When tetragonal ZnPd<sub>8</sub> in No. 139 is calculated with HSE06, the cell volume is 266.2 Å³ and the number of formula units Z is 2.
We ran r2SCAN on tetragonal AmOBr in No. 129 and found that its unit cell volume (6 atoms) is 130.2 Å³.
When triclinic Ga<sub>2</sub>MnSe<sub>3</sub>S in No. 1 is calculated with r2SCAN, the unit cell volume is 170.5 Å³ and the number of formula units Z is 1.
We ran PBEsol on monoclinic ordered Cd<sub>0.25</sub>Zn<sub>0.125</sub>Hg<sub>0.625</sub>S<sub>0.25</sub>Te<sub>0.75</sub> in No. 8 and found that its conventional cell volume (32 atoms) is 994.2 Å³ and its volume per atom is 31.07 Å³.
We ran MACE-MPA-0 (machine-learned potential) on monoclinic NiIrZr<sub>2</sub>Ge<sub>4</sub> in No. 6 and found that its volume of the unit cell (Z = 1) is 141.4 Å³ and its volume per atom is 17.67 Å³.
We ran B3LYP on monoclinic MnB<sub>4</sub> in No. 14 and found that its conventional cell volume (20 atoms) is 145.6 Å³ and its volume per atom is 7.280 Å³.
When cubic RhAs<sub>3</sub> in No. 204 is calculated with LDA, the unit-cell volume (Z = 8) is 592.6 Å³ and the volume per atom is 18.52 Å³.
When tetragonal Al<sub>3</sub>CuNiIr in No. 99 is calculated with HSEsol, the cell volume (6 atoms) is 74.88 Å³.
When hexagonal Sn<sub>3</sub>Pt<sub>2</sub> in No. 194 is calculated with PBEsol, the volume of the unit cell is 213.7 Å³ and the number of formula units Z is 2.
We ran PET-MAD-S 1.6 (machine-learned potential) on InGa3As3Sb in P3m1 and found that its volume of the unit cell is 206.0 Å³ and its number of formula units Z is 1.
When orthorhombic HgZn<sub>2</sub>MgSe<sub>4</sub> in No. 25 is calculated with r2SCAN, the cell volume V is 201.3 Å³ and the number of formula units Z is 1.
When trigonal Al<sub>2</sub>NiCo in No. 156 is calculated with EAM (force field) (remark: doubtful: it relaxed to a cell whose proportions differ from the given one's by over 8%), the volume of the unit cell is 164.1 Å³, the number of atoms in the cell is 12 and the volume per atom is 13.67 Å³.
We ran r2SCAN on Sc17OsMo3O36 in P1 and found that its volume of the unit cell is 643.0 Å³, its number of atoms in the cell is 57 and its volume per atom is 11.28 Å³.
When tetragonal CdZnAgTi in No. 99 is calculated with optB86b-vdW, the volume of the unit cell is 67.63 Å³ and the number of atoms in the cell is 4.
When rhombohedral HfNa<sub>2</sub>TeO<sub>6</sub> in No. 148 is calculated with HSE06, the unit cell volume (hexagonal axes) is 356.0 Å³ and the number of formula units Z is 3.
When triclinic V<sub>2</sub>Fe<sub>2</sub>O<sub>7</sub> in No. 2 is calculated with r2SCAN+U, the unit-cell volume (Z = 2) is 224.0 Å³ and the volume per atom is 10.18 Å³.
We ran PET-MAD-S 1.6 (machine-learned potential) on Rb2MgHgF6 in Fm-3m and found that its volume of the unit cell is 629.5 Å³, its number of formula units Z is 4 and its volume per atom is 15.74 Å³.
We ran r2SCAN+rVV10 on PdRh in P4/mmm and found that its volume of the unit cell (2 atoms) is 28.45 Å³ and its volume per atom is 14.22 Å³.
We ran PET-MAD-S 1.6 (machine-learned potential) on NaAgF6 in R-3 and found that its conventional cell volume (hexagonal axes) is 332.8 Å³ and its number of atoms in the cell is 24.
When orthorhombic ordered Ta<sub>0.5</sub>Nb<sub>0.5</sub>N in No. 25 is calculated with SCAN, the unit cell volume (4 atoms) is 42.98 Å³ and the volume per atom is 10.74 Å³.
When Ca2Ir3Al in R-3m is calculated with r2SCAN, the unit cell volume (hexagonal axes) is 320.2 Å³, the number of formula units Z is 3 and the volume per atom is 17.79 Å³.
We ran r2SCAN+rVV10 on triclinic C<sub>11</sub>H<sub>9</sub>F<sub>2</sub>N<sub>5</sub>OS in No. 2 and found that its conventional cell volume is 590.4 Å³ and its number of formula units Z is 2.
When orthorhombic ordered W<sub>0.5</sub>Mo<sub>0.5</sub>O<sub>2</sub> in No. 65 is calculated with r2SCAN+U, the conventional cell volume (12 atoms) is 141.4 Å³.
We ran rigid-ion Morse (force field) on orthorhombic Ni<sub>2</sub>Ca<sub>3</sub>O<sub>5</sub> in No. 71 (remark: doubtful: it relaxed to a cell whose proportions differ from the given one's by over 8%) and found that its cell volume V is 249.9 Å³ and its number of atoms in the cell is 20.